First-principles data

crystal & symmetry & functional & remark & result \\
\hline
BiAgYb & P6$_3$mc & r2SCAN+SOC & The undoped crystal's own electrons and holes change the coefficient by 10 μV/K or more up to 10²¹ per cm³ at 300 K, up to 10²¹ at 600 K and up to 10²¹ at 900 K, and the second set's often at heavier doping and lower temperature too. Those values, of which some even have their sign reversed, hang on the overlap, and on giving electrons and holes the same relaxation time. r2SCAN can close a real gap & undoped conductivity over relaxation time (a, 300 K) 62 ×10¹⁸ per Ω m s; undoped conductivity over relaxation time (a, 600 K) 110 ×10¹⁸ per Ω m s; undoped conductivity over relaxation time (a, 900 K) 160 ×10¹⁸ per Ω m s; undoped conductivity over relaxation time (c, 300 K) 25 ×10¹⁸ per Ω m s; undoped conductivity over relaxation time (c, 600 K) 40 ×10¹⁸ per Ω m s; undoped conductivity over relaxation time (c, 900 K) 60 ×10¹⁸ per Ω m s \\
WTe2 & R3m & HSE06+SOC & - & undoped conductivity over relaxation time (600 K) 0.00094 ×10¹⁸ per Ω m s; undoped conductivity over relaxation time (900 K) 0.037 ×10¹⁸ per Ω m s \\
CsCuZrSe3 & Cmcm & HSE06+SOC & - & undoped conductivity over relaxation time (a, 600 K) 0.0023 ×10¹⁸ per Ω m s; undoped conductivity over relaxation time (a, 900 K) 0.084 ×10¹⁸ per Ω m s; undoped conductivity over relaxation time (c, 600 K) 0.00058 ×10¹⁸ per Ω m s; undoped conductivity over relaxation time (c, 900 K) 0.022 ×10¹⁸ per Ω m s \\
Sn$_2$AgYSe$_4$ & P2/m & r2SCAN+SOC & The undoped crystal's own electrons and holes change the coefficient by 10 μV/K or more up to 10¹⁸ per cm³ at 600 K and up to 10¹⁹ at 900 K, and the second set's often at heavier doping and lower temperature too. Those values hang on the gap, and on giving electrons and holes the same relaxation time. r2SCAN usually makes a gap too narrow. HSE06 gives these bands a gap of 0.90 eV & undoped conductivity over relaxation time (300 K) 9.2e-06 ×10¹⁸ per Ω m s; undoped conductivity over relaxation time (600 K) 0.021 ×10¹⁸ per Ω m s; undoped conductivity over relaxation time (900 K) 0.35 ×10¹⁸ per Ω m s \\
Zn$_2$GeSiAs$_4$ & I$\bar{4}$2m & HSE06+SOC & - & undoped conductivity over relaxation time (300 K) 0.0010 ×10¹⁸ per Ω m s; undoped conductivity over relaxation time (600 K) 0.11 ×10¹⁸ per Ω m s; undoped conductivity over relaxation time (900 K) 0.70 ×10¹⁸ per Ω m s \\
InSr$_3$P$_3$ & Pnma & HSE06+SOC & - & undoped conductivity over relaxation time (900 K) 0.0011 ×10¹⁸ per Ω m s \\
HfInAgS$_4$ & Imma & r2SCAN+SOC & The undoped crystal's own electrons and holes change the coefficient by 10 μV/K or more up to 10¹⁸ per cm³ at 900 K, and the second set's often at heavier doping and lower temperature too. Those values hang on the gap, and on giving electrons and holes the same relaxation time. r2SCAN usually makes a gap too narrow. HSE06 gives these bands a gap of 1.55 eV & undoped conductivity over relaxation time (600 K) 0.00032 ×10¹⁸ per Ω m s; undoped conductivity over relaxation time (900 K) 0.016 ×10¹⁸ per Ω m s \\
chalcopyrite CdSiAs2 & I-42d & r2SCAN+SOC & - & undoped conductivity over relaxation time (600 K) 8.6e-05 ×10¹⁸ per Ω m s; undoped conductivity over relaxation time (900 K) 0.0057 ×10¹⁸ per Ω m s \\